First-principles data

Task: estimate the r2SCAN meta-GGA result for PdSnSb (space group P21/c).
Answer: Vzz at the Sb nucleus 10.4 ×10²¹ V/m², EFG asymmetry (Sb) 0.28, magnitude of CQ(Sb) 137 MHz and frequency of the uppermost Sb NQR line 40.3 MHz

Q: What does r2SCAN meta-GGA give for YPt2Si (space group Pnma)?
A: The Vzz at the Y nucleus is -4.36 ×10²¹ V/m², the EFG asymmetry (Y) is 0.03 and the Vzz at the Si nucleus is 1.67 ×10²¹ V/m².

Q: What does r2SCAN+U+rVV10 give for Cs2CuBr4 (space group Pnma)?
A: The Vzz at the Cu nucleus is -14.1 ×10²¹ V/m², the EFG asymmetry (Cu) is 0.14, the magnitude of CQ(Cu) is 75.0 MHz and the frequency of the uppermost Cu NQR line is 37.6 MHz.

Q: What does r2SCAN meta-GGA give for SrPt3Si (space group C2/m)?
A: The Vzz at the Sr nucleus is 6.84 ×10²¹ V/m², the EFG asymmetry (Sr) is 0.23, the magnitude of CQ(Sr) is 50.5 MHz, the frequency of the uppermost Sr NQR line is 8.37 MHz, the Vzz at the Si nucleus is -1.84 ×10²¹ V/m² and the EFG asymmetry (Si) is 0.11.